Computed values

formula  space group  functional  result
monoclinic FeCo₄PdPt₅Cu  Pm  r²SCAN  cell volume (12 atoms) 161.8 Å³
MgPdV2O6  C2/m  r²SCAN+U  unit cell volume 1931 Å³; number of atoms in the cell 160
orthorhombic GaSnSe₃  Cmc2₁  r²SCAN+rVV10  volume of the conventional unit cell 528.6 Å³; number of atoms in the cell 20
Sr15Cu8MgIr8O48  P1  r²SCAN  cell volume (Z = 1) 980.0 Å³
orthorhombic Ca₂PdIn  Cmmm  HISS  unit-cell volume 204.2 Å³; number of atoms in the cell 8
tetragonal Ta₂AuSi  P4/mmm  GGA-PBEsol  unit cell volume 63.67 Å³; number of atoms in the cell 4; volume per atom 15.92 Å³
rhombohedral InAlN₂  R3m  r²SCAN  conventional cell volume (hexagonal axes) 155.1 Å³; number of formula units Z 3
trigonal Ga₃NP₂  P3m1  DFT-LDA  cell volume (Z = 1) 100.8 Å³
FeSbO3  Cmc21  r²SCAN+U  unit cell volume (Z = 4) 274.2 Å³
triclinic Tb₄Nb₂O₁₁  P1  GGA-PBE  conventional cell volume (Z = 1) 232.6 Å³
orthorhombic LiCuVO₄  Imma  r²SCAN  cell volume V (28 atoms) 283.6 Å³
monoclinic La₃Ga₄Ge₄  P2/m  r²SCAN  unit cell volume 259.8 Å³; number of formula units Z 1
SrGaP2O8  C2/m  r²SCAN  volume of the unit cell (Z = 2) 304.0 Å³; volume per atom 12.67 Å³
triclinic Sb₃As₅O₁₂  P1  PBE+D3(BJ)  unit cell volume (20 atoms) 327.0 Å³
orthorhombic BaSrHf₂O₆  Imm2  r²SCAN+rVV10  volume of the conventional unit cell 280.6 Å³; number of formula units Z 2
orthorhombic NbMo₃S₈  Pmm2  DFT-LDA  unit cell volume (Z = 1) 206.1 Å³